CoPdPtRu in Pmmm, constrained to the FeCoPtPd lattice; PBEsol+DMFT; Sommerfeld coefficient γ: 32.064 mJ/(mol K²)
TaNbGeSi3 in P4mm; PBEsol+DMFT; Sommerfeld coefficient γ: 4.176 mJ/(mol K²)
Mg7NiO8 in P4/mmm; r2SCAN+U; vibrational entropy at 50 K: 3 J/(mol K); vibrational entropy at 100 K: 24 J/(mol K); vibrational entropy at 200 K: 122 J/(mol K); vibrational entropy at 298 K: 224 J/(mol K); vibrational entropy at 600 K: 461 J/(mol K); vibrational entropy at 1000 K: 656 J/(mol K)
Co2InZr2 in P4/mbm; a learned potential, harmonic, at constant volume, without any electrons' part, on a structure that the potential relaxed and DFT didn't; harmonic vibrational heat capacity at T = 298 K using a machine-learning force field (MLFF): 119.5 J/(mol K)